Simulation summary

Calculations on Al₃Pt₂NiZrHf₂ in Amm2, No. 38 with r²SCAN yield a C44 of 84.5 GPa, a C55 of 111 GPa and a C66 of 107 GPa.

With r²SCAN, we obtain for CoFeYB₂ in I-4m2, No. 119 a C11 of 360 GPa, a C12 of 74.0 GPa, a C13 of 69.0 GPa, a C33 of 223 GPa, a C44 of 73.0 GPa and a C66 of 145 GPa.

With r²SCAN, we obtain for CdMgSi₂As₄ in I-4, No. 82 a C16 of -0.8 GPa.

Calculations on Fe₂Ba₂As₄O₁₁ in I4/mcm, No. 140 with r2SCAN+U yield a C11 of 156 GPa, a C12 of 79.4 GPa, a C13 of 25.3 GPa, a C33 of 77.0 GPa, a C44 of 21.8 GPa and a C66 of 60.3 GPa.

With r²SCAN, we obtain for HfSr₆O₈ in Fm-3m, No. 225 a C11 of 177 GPa, a C12 of 52.1 GPa and a C44 of 57.0 GPa.

With r²SCAN, we obtain for Ba2Zn4In3Ge in P-4m2 a C11 of 72.6 GPa, a C12 of 30.2 GPa, a C13 of 37.4 GPa, a C33 of 74.8 GPa, a C44 of 16.9 GPa and a C66 of 24.5 GPa.

With r2SCAN+U, we obtain for Fe3Ge2O8 in P21/c a C46 of -0.9 GPa.

With r2SCAN+rVV10, we obtain for AgLaBaS₃ in Pnma, No. 62 a C11 of 77.0 GPa, a C12 of 27.3 GPa, a C13 of 33.0 GPa, a C22 of 110 GPa, a C23 of 37.0 GPa and a C33 of 68.4 GPa.

With r²SCAN, we obtain for BiSrF₇ in P2₁/m, No. 11 a C46 of -2.6 GPa.

Calculations on Nb₁₀Ti in C2/m, No. 12 with r²SCAN yield a C11 of 191 GPa, a C12 of 144 GPa, a C13 of 166 GPa, a C22 of 205 GPa, a C23 of 155 GPa and a C33 of 185 GPa.

Calculations on RhTiZr in Imma, No. 74 with r²SCAN yield a C44 of 60.3 GPa, a C55 of 72.1 GPa and a C66 of 68.0 GPa.

Calculations on Al₂AuMg in Cmcm, No. 63 with r²SCAN yield a C11 of 157 GPa, a C12 of 48.7 GPa, a C13 of 87.6 GPa, a C22 of 175 GPa, a C23 of 62.6 GPa and a C33 of 132 GPa.

With r²SCAN, we obtain for CaFeIrC2 in Cm a C44 of 124 GPa, a C55 of 21.2 GPa, a C66 of 31.2 GPa, a C15 of 9.6 GPa, a C25 of -36.6 GPa and a C35 of -15.6 GPa.

With r²SCAN, we obtain for Rh₄La₈Ca in C2/m, No. 12 a C46 of 2.4 GPa.

Calculations on TiCaS₃ in P1, No. 1 with r²SCAN yield a C45 of 1.2 GPa, a C46 of -1.2 GPa and a C56 of -3.8 GPa.

Calculations on ZrScCa₂Sb₄ in P2/m, No. 10 with r2SCAN+rVV10 yield a C11 of 90.3 GPa, a C12 of 31.2 GPa, a C13 of 47.2 GPa, a C22 of 90.4 GPa, a C23 of 47.4 GPa and a C33 of 81.5 GPa.

Calculations on SrP in P-62m with r2SCAN+rVV10 and r2SCAN yield a C11 of 87.3 GPa, a C12 of 34.8 GPa, a C13 of 28.5 GPa, a C33 of 89.9 GPa and a C44 of 33.1 GPa.

With r²SCAN, we obtain for SnGaSc in Cmcm, No. 63 a C11 of 131 GPa, a C12 of 38.4 GPa, a C13 of 64.9 GPa, a C22 of 123 GPa, a C23 of 28.8 GPa and a C33 of 145 GPa.

With r²SCAN, we obtain for Al₄Zr₂C₅ in R-3m, No. 166 a C11 of 390 GPa, a C12 of 123 GPa, a C13 of 80.1 GPa, a C33 of 396 GPa, a C44 of 132 GPa and a C14 of 7.1 GPa.

Calculations on In₃Mg₂La₂ in Cmcm, No. 63 with r²SCAN yield a C44 of 36.7 GPa, a C55 of 50.3 GPa and a C66 of 37.1 GPa.

Calculations on NpBa₂Rb₃O₆ in C2/m, No. 12 with r²SCAN yield a C46 of -0.5 GPa.

Calculations on SnSrO₂ in Pmmn, No. 59 with r2SCAN+rVV10 (remark: elastically unstable) yield a C11 of 72.2 GPa, a C12 of 36.5 GPa, a C13 of 10.6 GPa, a C22 of 137 GPa, a C23 of 13.9 GPa and a C33 of 48.0 GPa.

Calculations on Y4NiRu3 in I4/mmm with r²SCAN yield a C11 of 174 GPa, a C12 of 88.3 GPa, a C13 of 66.0 GPa, a C33 of 193 GPa, a C44 of 40.7 GPa and a C66 of 62.1 GPa.

With r²SCAN, we obtain for TbPS in Pnma, No. 62 a C11 of 189 GPa, a C12 of 17.0 GPa, a C13 of 50.8 GPa, a C22 of 216 GPa, a C23 of 41.6 GPa and a C33 of 165 GPa.

Calculations on MgMnVP₂O₈F₂ in P1, No. 1 with r2SCAN+U yield a C11 of 162 GPa, a C12 of 52.9 GPa, a C13 of 45.9 GPa, a C22 of 189 GPa, a C23 of 49.8 GPa and a C33 of 103 GPa.

With r²SCAN, we obtain for InZn₃Pt₄Ca₂ in P-4m2, No. 115 a C11 of 127 GPa, a C12 of 76.3 GPa, a C13 of 101 GPa, a C33 of 167 GPa, a C44 of 23.5 GPa and a C66 of 34.1 GPa.

With r2SCAN+rVV10, we obtain for C20H36N4O10 in P-1 a C24 of 1.4 GPa, a C25 of -4.7 GPa, a C26 of -9.2 GPa, a C34 of -3.4 GPa, a C35 of -21.8 GPa and a C36 of -7.0 GPa.

With r2SCAN+U, we obtain for Na₄NiP₂O₇F₂ in Imma, No. 74 a C44 of 33.1 GPa, a C55 of 28.5 GPa and a C66 of 24.9 GPa.

With r2SCAN+rVV10, we obtain for SnSiP in Cmcm a C11 of 141 GPa, a C12 of 30.4 GPa, a C13 of 39.4 GPa, a C22 of 71.1 GPa, a C23 of 45.8 GPa and a C33 of 108 GPa.

With r²SCAN, we obtain for VAl5 in P6322 a C11 of 192 GPa, a C12 of 62.3 GPa, a C13 of 54.9 GPa, a C33 of 209 GPa and a C44 of 81.2 GPa.

With r²SCAN, we obtain for SnCu₂Ca₂ in C2/c, No. 15 a C11 of 91.6 GPa, a C12 of 35.5 GPa, a C13 of 45.2 GPa, a C22 of 86.4 GPa, a C23 of 37.0 GPa and a C33 of 97.4 GPa.

Calculations on InSr₃O in C2/c, No. 15 with r2SCAN+rVV10 yield a C46 of 4.4 GPa.